Calculated properties

tetragonal ZrTiCo (No. 129) / r2SCAN / interband part of Im ε(ω) at a photon energy of 0.5 eV 28 / interband part of Im ε(ω) at a photon energy of 0.75 eV 21 / interband part of Im ε(ω) at a photon energy of 1 eV 19 / interband part of Im ε(ω) at a photon energy of 1.25 eV 21 / interband part of Im ε(ω) at a photon energy of 1.5 eV 24 / interband part of Im ε(ω) at a photon energy of 2 eV 26
rhombohedral LaPd₄CuSb₂ (No. 166) / r2SCAN / interband part of Im ε(ω) at a photon energy of 0.5 eV 63 / interband part of Im ε(ω) at a photon energy of 0.75 eV 52 / interband part of Im ε(ω) at a photon energy of 1 eV 31 / interband part of Im ε(ω) at a photon energy of 1.25 eV 18 / interband part of Im ε(ω) at a photon energy of 1.5 eV 16 / interband part of Im ε(ω) at a photon energy of 2 eV 12
Y2NiPtAl4 (Amm2) / r2SCAN / interband part of Im ε(ω) at a photon energy of 0.5 eV 34 / interband part of Im ε(ω) at a photon energy of 0.75 eV 26 / interband part of Im ε(ω) at a photon energy of 1 eV 17 / interband part of Im ε(ω) at a photon energy of 1.25 eV 18 / interband part of Im ε(ω) at a photon energy of 1.5 eV 31 / interband part of Im ε(ω) at a photon energy of 2 eV 20
orthorhombic SrIr₂Al₃ (No. 63) / r2SCAN / interband part of Im ε(ω) at a photon energy of 3 eV 6.5 / interband part of Im ε(ω) at a photon energy of 5 eV 8.5